Computed values

[r2SCAN+U] Mg2CrV3O11 in P-1: electron density-of-states effective mass = 6.5 m0, effective density of states for electrons at T = 300 K = 4.2e+20 cm⁻³, spacing of the two lowest conduction bands in the spin channel of the CBM = 0.01 eV, density of states effective mass of holes = 20 m0, effective density of states for holes at T = 300 K = 2.2e+21 cm⁻³, separation of the two highest valence bands in the VBM spin channel = 0.00 eV
[r2SCAN] CsPbVO4 in P21/m: electron density-of-states effective mass = 4.7 m0, effective density of states for electrons at T = 300 K = 2.6e+20 cm⁻³, CB1–CB2 separation = 0.01 eV, hole effective mass = 2.6 m0, density of states effective mass of holes = 6.3 m0, effective density of states for holes at T = 300 K = 3.9e+20 cm⁻³
[r2SCAN+rVV10] C34H20CaO8 in P-1: electron density-of-states effective mass = 6.5 m0, effective density of states for electrons at T = 300 K = 4.1e+20 cm⁻³, CB1–CB2 separation = 0.47 eV, hole effective mass = 14 m0, density of states effective mass of holes = 6.7 m0, effective density of states for holes at T = 300 K = 4.4e+20 cm⁻³
[r2SCAN+U+rVV10] Cs2TlMn2Cl7 in I4/mmm: electron density-of-states effective mass = 5.9 m0, effective density of states for electrons at T = 300 K = 3.6e+20 cm⁻³, spacing of the two lowest conduction bands in the spin channel of the CBM = 0.00 eV, hole effective mass = 8.3 m0, density of states effective mass of holes = 9.2 m0, effective density of states for holes at T = 300 K = 7e+20 cm⁻³
[r2SCAN+rVV10] Cs3TlCa2Cl9 in P-3m1: electron density-of-states effective mass = 5.1 m0, effective density of states for electrons at T = 300 K = 2.9e+20 cm⁻³, spacing of the two lowest conduction bands in the spin channel of the CBM = 4.10 eV, hole effective mass = 8.2 m0, density of states effective mass of holes = 6.1 m0, effective density of states for holes at T = 300 K = 3.8e+20 cm⁻³
[r2SCAN+U] MnAlW2O8 in Pc: electron density-of-states effective mass = 4.1 m0, effective density of states for electrons at T = 300 K = 2.1e+20 cm⁻³, spacing of the two lowest conduction bands in the spin channel of the CBM = 0.02 eV, hole effective mass = 30 m0, density of states effective mass of holes = 20 m0, effective density of states for holes at T = 300 K = 2.2e+21 cm⁻³
[r2SCAN+rVV10] CsLiUSe3 in Cmcm: electron density-of-states effective mass = 8.7 m0, effective density of states for electrons at T = 300 K = 6.5e+20 cm⁻³, spacing of the two lowest conduction bands in the spin channel of the CBM = 0.00 eV, hole effective mass = 8.3 m0, density of states effective mass of holes = 10 m0, effective density of states for holes at T = 300 K = 8.2e+20 cm⁻³
[r2SCAN+U+rVV10] Cs3Cr2I9 in R-3c: electron density-of-states effective mass = 9.0 m0, effective density of states for electrons at T = 300 K = 6.8e+20 cm⁻³, spacing of the two lowest conduction bands in the spin channel of the CBM = 0.00 eV, hole effective mass = 1.1 m0, density of states effective mass of holes = 1.0 m0, effective density of states for holes at T = 300 K = 2.6e+19 cm⁻³
[r2SCAN] Na2PuGeS4 in P2/m: electron density-of-states effective mass = 19 m0, effective density of states for electrons at T = 300 K = 2e+21 cm⁻³, spacing of the two lowest conduction bands in the spin channel of the CBM = 0.00 eV, hole effective mass = 1.2 m0, density of states effective mass of holes = 4.2 m0, effective density of states for holes at T = 300 K = 2.2e+20 cm⁻³
[r2SCAN] SrGeS2 in Pm: electron density-of-states effective mass = 0.90 m0, effective density of states for electrons at T = 300 K = 2.2e+19 cm⁻³, CB1–CB2 separation = 1.51 eV, hole effective mass = 0.59 m0, density of states effective mass of holes = 0.83 m0, effective density of states for holes at T = 300 K = 1.9e+19 cm⁻³
[r2SCAN] Sr6Mg7H26 in C2/m: electron density-of-states effective mass = 1.9 m0, effective density of states for electrons at T = 300 K = 6.5e+19 cm⁻³, CB1–CB2 separation = 0.14 eV, hole effective mass = 1.9 m0, density of states effective mass of holes = 4.1 m0, effective density of states for holes at T = 300 K = 2.1e+20 cm⁻³
[r2SCAN] HgMn(SCN)4 in I-4: electron density-of-states effective mass = 2.4 m0, effective density of states for electrons at T = 300 K = 9.6e+19 cm⁻³, spacing of the two lowest conduction bands in the spin channel of the CBM = 0.00 eV, hole effective mass = 8.6 m0, density of states effective mass of holes = 7.6 m0, effective density of states for holes at T = 300 K = 5.3e+20 cm⁻³
[r2SCAN] CuScSnS3 in Pnma: electron density-of-states effective mass = 2.8 m0, effective density of states for electrons at T = 300 K = 1.2e+20 cm⁻³, CB1–CB2 separation = 0.00 eV, hole effective mass = 1.8 m0, density of states effective mass of holes = 2.1 m0, effective density of states for holes at T = 300 K = 7.4e+19 cm⁻³
[r2SCAN] Ra2InTaO6 in Fm-3m: electron density-of-states effective mass = 0.93 m0, effective density of states for electrons at T = 300 K = 2.3e+19 cm⁻³, CB1–CB2 separation = 0.08 eV, hole effective mass = 2.3 m0, density of states effective mass of holes = 11 m0, effective density of states for holes at T = 300 K = 8.7e+20 cm⁻³
[r2SCAN+rVV10] RbAlUS4 in P-1: electron density-of-states effective mass = 2.6 m0, effective density of states for electrons at T = 300 K = 1e+20 cm⁻³, spacing of the two lowest conduction bands in the spin channel of the CBM = 0.18 eV, ΔE from CBM to opposite-spin CBM = 1.01 eV, hole effective mass = 30 m0, density of states effective mass of holes = 11 m0
[r2SCAN+rVV10] CeScI6 in P-31m: electron density-of-states effective mass = 4.7 m0, effective density of states for electrons at T = 300 K = 2.5e+20 cm⁻³, spacing of the two lowest conduction bands in the spin channel of the CBM = 0.19 eV, ΔE from CBM to opposite-spin CBM = 0.11 eV, density of states effective mass of holes = 16 m0, effective density of states for holes at T = 300 K = 1.6e+21 cm⁻³
[r2SCAN] Li2MgBr4 in Cmmm: electron density-of-states effective mass = 0.33 m0, effective density of states for electrons at T = 300 K = 4.8e+18 cm⁻³, CB1–CB2 separation = 1.11 eV, hole effective mass = 1.9 m0, density of states effective mass of holes = 6.0 m0, effective density of states for holes at T = 300 K = 3.7e+20 cm⁻³
[r2SCAN] matsubaraite (Sr4Ti5Si4O22) in C2/m: electron density-of-states effective mass = 1.8 m0, effective density of states for electrons at T = 300 K = 6.2e+19 cm⁻³, CB1–CB2 separation = 0.49 eV, hole effective mass = 6.8 m0, density of states effective mass of holes = 7.4 m0, effective density of states for holes at T = 300 K = 5.1e+20 cm⁻³
[r2SCAN] BaMg2V2O8 in I41/acd: electron density-of-states effective mass = 5.7 m0, effective density of states for electrons at T = 300 K = 3.4e+20 cm⁻³, CB1–CB2 separation = 0.00 eV, hole effective mass = 9.6 m0, density of states effective mass of holes = 13 m0, effective density of states for holes at T = 300 K = 1.1e+21 cm⁻³
[r2SCAN+U] Ba2FeTiO6 in Fm-3m: electron density-of-states effective mass = 4.1 m0, effective density of states for electrons at T = 300 K = 2.1e+20 cm⁻³, spacing of the two lowest conduction bands in the spin channel of the CBM = 0.00 eV, ΔE from CBM to opposite-spin CBM = 0.96 eV, hole effective mass = 2.3 m0, density of states effective mass of holes = 3.6 m0
[r2SCAN+rVV10] C10H11Cl2NO2 in Pc: electron density-of-states effective mass = 9.5 m0, effective density of states for electrons at T = 300 K = 7.3e+20 cm⁻³, CB1–CB2 separation = 0.00 eV, hole effective mass = 2.5 m0, density of states effective mass of holes = 2.7 m0, effective density of states for holes at T = 300 K = 1.1e+20 cm⁻³
[r2SCAN+rVV10] NaAtBr2 in R-3m: electron density-of-states effective mass = 0.63 m0, effective density of states for electrons at T = 300 K = 1.3e+19 cm⁻³, CB1–CB2 separation = 3.05 eV, hole effective mass = 1.8 m0, density of states effective mass of holes = 3.1 m0, effective density of states for holes at T = 300 K = 1.4e+20 cm⁻³
[r2SCAN+rVV10] CsKCdCl4 in P21/m: electron density-of-states effective mass = 0.53 m0, effective density of states for electrons at T = 300 K = 9.6e+18 cm⁻³, CB1–CB2 separation = 0.99 eV, hole effective mass = 1.6 m0, density of states effective mass of holes = 5.2 m0, effective density of states for holes at T = 300 K = 3e+20 cm⁻³
[r2SCAN+rVV10] CuI in P3m1: electron density-of-states effective mass = 0.25 m0, effective density of states for electrons at T = 300 K = 3.1e+18 cm⁻³, CB1–CB2 separation = 0.68 eV, hole effective mass = 2.4 m0, density of states effective mass of holes = 3.5 m0, effective density of states for holes at T = 300 K = 1.7e+20 cm⁻³ [experiment: CuI (F-43m): hole mass 1.4 m_e (from emission band temperature shift, exciton-electron collision emission)]